Compound & Space group & System & Method & Surface energy [J m-2] \\
\hline
Ni5AlP & P4/mmm & (112) surface, no spin & r2SCAN & 2.05 \\
BaYAgSe3(001) surface & P21/m & Se-terminated, with YSe beneath & r2SCAN+rVV10 & 0.56 \\